Task: estimate the r2SCAN meta-GGA result for Mn3Fe2RhAs3 [No. 38].
Answer: stiffness coefficient c11 187 GPa, stiffness coefficient c12 98.9 GPa, stiffness coefficient c13 98.6 GPa, stiffness coefficient c22 211 GPa, stiffness coefficient c23 102 GPa and stiffness coefficient c33 228 GPa

Q: What does r2SCAN+rVV10 give for C7H4N2O2Se [No. 4]?
A: The stiffness coefficient c46 is -1.4 GPa.